Calculations on the Fe-Co-Pt compound Fe3Co3Pt2 (Fmmm, orthorhombic) (-0.75% biaxial strain in the (010) plane) with SevenNet-l3i5 (machine-learned potential) yield a ΔE vs. the undeformed cell of 1.392 meV atom⁻¹ and an avg. in-plane stress (+ = tension) of -2.437 GPa.
With rev-vdW-DF2, we obtain for gallium sulfide (GaS) (R-3m, rhombohedral) (-2% uniaxial strain along [11-20]) a ΔE vs. the undeformed cell of 2.808 meV atom⁻¹ and a σ (uniaxial, tension positive) of -2.055 GPa.
Calculations on Y2GeO5 (Cmc2_1, orthorhombic) (-1% biaxial strain in the (001) plane) with DFT-r2SCAN yield a ΔE vs. the undeformed cell of 2.104 meV atom⁻¹ and an avg. in-plane stress (+ = tension) of -2.561 GPa.
With DFT-r2SCAN, we obtain for indium tin sulfide (In2SnS) (I-42d, tetragonal) (+3% biaxial strain in the (001) plane) a ΔE vs. the undeformed cell of 8.451 meV atom⁻¹ and an avg. in-plane stress (+ = tension) of 1.440 GPa.
With GFN1-xTB (tight binding), we obtain for B2NP (I-42d, tetragonal) (-1% uniaxial strain along [100]) a ΔE vs. the undeformed cell of 1.084 meV atom⁻¹ and a σ (uniaxial, tension positive) of -3.997 GPa.
Calculations on francium cadmium hydride (Fr2CdH4) (I4/mmm, tetragonal) (+5.4% shear strain between [001] and [110]) with DFT-r2SCAN yield a ΔE vs. the undeformed cell of 1.165 meV atom⁻¹ and a shear stress τ of 0.342 GPa.
Calculations on Mg4Mn4Si3Ge (I4mm) (+0.5% uniaxial strain along [110]) with HISS (remark: not the ground state; doubtful) yield a ΔE vs. the undeformed cell of 0.124 meV atom⁻¹ and a σ (uniaxial, tension positive) of 0.531 GPa.
With PET-OMat-S (machine-learned potential), we obtain for wurtzite InN (P6_3mc, hexagonal) (+1.5% shear strain between [1-100] and [0001]) a ΔE vs. the undeformed cell of 0.599 meV atom⁻¹ and a shear stress τ of 0.781 GPa.
Calculations on strontium zinc gallium silicide (Sr2Zn3Ga4Si) (P-4m2, tetragonal) (-0.8% biaxial strain in the (001) plane) with PET-MAD-S 1.6 (machine-learned potential) yield a ΔE vs. the undeformed cell of 0.670 meV atom⁻¹ and an avg. in-plane stress (+ = tension) of -0.683 GPa.
Calculations on the Ta-Mo compound Ta7Mo (P4/mmm, tetragonal) (+1% biaxial strain in the (001) plane) with EAM (force field) yield a ΔE vs. the undeformed cell of 2.559 meV atom⁻¹ and an avg. in-plane stress (+ = tension) of 2.317 GPa.
With DFT-PBEsol, we obtain for Ag5F4I (I4/m, tetragonal) (+2.25% biaxial strain in the (001) plane, other dimensions held) a ΔE vs. the undeformed cell of 7.422 meV atom⁻¹ and an avg. in-plane stress (+ = tension) of 3.121 GPa.
With SevenNet-0+D3(BJ) (machine-learned potential), we obtain for strontium calcium selenide (Sr2CaSe3) (Cmcm, orthorhombic) (+1.12% shear strain between [001] and [010]) a ΔE vs. the undeformed cell of 0.265 meV atom⁻¹ and a shear stress τ of 0.263 GPa.